{"compound": "LiH", "space_group": "Fm-3m", "method": "DFT-PBEsol", "K0 [GPa]": 38, "measured": "bulk modulus = 33.8 GPa (polycrystal, 298 K, isothermal, 6Li isotope, Murnaghan fit, static compression)"}